Calculated properties

- La2Ni2Zn (space group P4/mbm): r2SCAN permittivity at 633 nm (ε1) -5.7, permittivity at 633 nm (ε2) 21